Ba2GeO4 (Pnma, no. 62), at T = 300 K by r2SCAN meta-GGA -> frequency below which phonons contribute 50% of κL 36 cm⁻¹, frequency below which phonons contribute 90% of κL 130 cm⁻¹
MnFe14Ga (Cmmm) by r2SCAN meta-GGA -> n(Mn 3d) per atom summed over filled states 5.8, normalized first moment of the occupied Mn 3d projected density of states about EF -1.83 eV, n(Fe 3d) per atom summed over filled states 6.8, normalized first moment of the occupied Fe 3d projected density of states about EF -2.33 eV, n(Ga 4s) per atom summed over filled states 1.3, normalized first moment of the occupied Ga 4s projected density of states about EF -7.60 eV
1T-HfSe2 (P-3m1, no. 164), n-type carriers by HSE06 with spin–orbit coupling -> S (300 K, doping 1e+18 cm⁻³) -572 μV K⁻¹, S (300 K, doping 1e+19 cm⁻³) -375 μV K⁻¹, S (300 K, doping 1e+20 cm⁻³) -192 μV K⁻¹, S (300 K, doping 1e+21 cm⁻³) -71 μV K⁻¹
CdZnSeTe (R3m, no. 160), keeping the HgZnSeTe lattice by r2SCAN meta-GGA -> softest optical mode frequency at q = 0 (negative if unstable) 37.05 cm⁻¹